{"formula": "PtTi3Se6", "sg": "R-3", "xc": "r2SCAN", "E_above_hull [meV atom⁻¹]": 94, "atomization energy per atom [eV atom⁻¹]": 4.59, "N(E_F) [per eV per atom]": 0.34, "unrenormalized Sommerfeld coefficient γ_0 [mJ/(mol K²)]": 8.1, "theoretical density [g/cm³]": 6.62, "formation energy with SOC [eV atom⁻¹]": -1.094}
{"formula": "V8Mo3", "sg": "C2/m", "xc": "r2SCAN", "E_above_hull [meV atom⁻¹]": 6, "atomization energy per atom [eV atom⁻¹]": 5.02, "N(E_F) [per eV per atom]": 1.16, "unrenormalized Sommerfeld coefficient γ_0 [mJ/(mol K²)]": 30.1, "theoretical density [g/cm³]": 7.58}
{"formula": "HoPd3S4", "sg": "Pm-3n", "xc": "r2SCAN", "E_above_hull [meV atom⁻¹]": 9, "N(E_F) [per eV per atom]": 0.42, "unrenormalized Sommerfeld coefficient γ_0 [mJ/(mol K²)]": 8.00, "theoretical density [g/cm³]": 6.89}
{"formula": "Sr2IO6", "sg": "P4/mnc", "xc": "r2SCAN", "E_above_hull [meV atom⁻¹]": 139, "atomization energy per atom [eV atom⁻¹]": 4.08, "N(E_F) [per eV per atom]": 0.12, "unrenormalized Sommerfeld coefficient γ_0 [mJ/(mol K²)]": 2.43, "theoretical density [g/cm³]": 4.95, "formation energy with SOC [eV atom⁻¹]": -1.641}
{"formula": "Ti2RuGa2", "sg": "P4/mbm", "xc": "r2SCAN", "E_above_hull [meV atom⁻¹]": 89, "atomization energy per atom [eV atom⁻¹]": 4.80, "N(E_F) [per eV per atom]": 0.18, "unrenormalized Sommerfeld coefficient γ_0 [mJ/(mol K²)]": 2.05, "theoretical density [g/cm³]": 7.42}
{"formula": "La4RhPtTe2", "sg": "P2/m", "xc": "r2SCAN+rVV10", "E_above_hull [meV atom⁻¹]": 46, "atomization energy per atom [eV atom⁻¹]": 5.61, "N(E_F) [per eV per atom]": 0.75, "unrenormalized Sommerfeld coefficient γ_0 [mJ/(mol K²)]": 14.24, "theoretical density [g/cm³]": 7.59, "formation energy with SOC [eV atom⁻¹]": -1.368}
{"formula": "Mg3PdAg2", "sg": "P-3m1", "xc": "r2SCAN", "E_above_hull [meV atom⁻¹]": 5, "atomization energy per atom [eV atom⁻¹]": 2.87, "N(E_F) [per eV per atom]": 0.32, "unrenormalized Sommerfeld coefficient γ_0 [mJ/(mol K²)]": 4.50, "theoretical density [g/cm³]": 6.35}
{"formula": "BaCu2As2", "sg": "P4/nmm", "xc": "r2SCAN", "E_above_hull [meV atom⁻¹]": 18, "atomization energy per atom [eV atom⁻¹]": 3.72, "N(E_F) [per eV per atom]": 0.35, "unrenormalized Sommerfeld coefficient γ_0 [mJ/(mol K²)]": 4.15, "theoretical density [g/cm³]": 6.91}
{"formula": "FePt2Cu", "sg": "I4/mmm", "xc": "r2SCAN", "E_above_hull [meV atom⁻¹]": 0.0, "atomization energy per atom [eV atom⁻¹]": 5.31, "N(E_F) [per eV per atom]": 0.40, "unrenormalized Sommerfeld coefficient γ_0 [mJ/(mol K²)]": 3.80, "theoretical density [g/cm³]": 15.45, "formation energy with SOC [eV atom⁻¹]": -0.309, "experiment": "FePt2Cu (tulameenite, P4/mmm): density = 15.62 g/cm³ (calculated from X-ray cell)"}
{"formula": "ScHf6Zr", "sg": "Amm2", "xc": "r2SCAN", "E_above_hull [meV atom⁻¹]": 6, "atomization energy per atom [eV atom⁻¹]": 5.99, "N(E_F) [per eV per atom]": 0.61, "unrenormalized Sommerfeld coefficient γ_0 [mJ/(mol K²)]": 11.52, "theoretical density [g/cm³]": 11.08, "formation energy with SOC [eV atom⁻¹]": -0.005}
{"formula": "TiSnSe2", "sg": "P-6m2", "xc": "r2SCAN", "E_above_hull [meV atom⁻¹]": 87, "atomization energy per atom [eV atom⁻¹]": 4.14, "N(E_F) [per eV per atom]": 0.41, "unrenormalized Sommerfeld coefficient γ_0 [mJ/(mol K²)]": 3.88, "theoretical density [g/cm³]": 5.63, "formation energy with SOC [eV atom⁻¹]": -0.883}
{"formula": "Nb2PdSe2S4", "sg": "C2/m", "xc": "r2SCAN+rVV10", "E_above_hull [meV atom⁻¹]": 15, "atomization energy per atom [eV atom⁻¹]": 4.88, "N(E_F) [per eV per atom]": 0.16, "unrenormalized Sommerfeld coefficient γ_0 [mJ/(mol K²)]": 3.33, "theoretical density [g/cm³]": 5.26}